Simulation summary

Na2Zn(CO3)2 (space group R-3)
functional: DFT-r2SCAN
energy of formation: -1.74 eV/atom

ZrGeTe (space group P4/nmm, #129)
functional: DFT-PBEsol
energy of formation: -0.88 eV/atom

CrB-type niobium monoboride (space group Cmcm, #63)
functional: DFT-r2SCAN
energy of formation: -0.86 eV/atom

NaNpSn₂Cl₈ (space group P1̄, #2)
functional: r²SCAN+rVV10
energy of formation: -1.74 eV/atom

CuCdO2 (space group P2/c)
functional: r²SCAN+U
energy of formation: -1.06 eV/atom

Hf₃PtTe₈ (space group P3̄m1, #164)
functional: TM
remark: doubtful: it includes the strain energy of another functional's geometry
energy of formation: -0.73 eV/atom

K2ZrPoO6 (space group Fm-3m)
functional: SCAN
energy of formation: -2.10 eV/atom

K₃CmSb₂O₆ (space group P3̄m1, #164)
functional: DFT-r2SCAN
energy of formation: -2.10 eV/atom

ordered Ge₀.₅Si₀.₅ (space group R3̄m, #166)
functional: DFT-r2SCAN
energy of formation: 0.01 eV/atom

ZrMoS₂Te₂ (space group P3m1, #156)
functional: rev-vdW-DF2
energy of formation: -0.84 eV/atom

CaMgCuAl (space group C2/m, #12)
functional: DFT-r2SCAN
energy of formation: -0.19 eV/atom

Fe₄Ge (space group I4/m, #87)
functional: DFT-r2SCAN
energy of formation: -0.03 eV/atom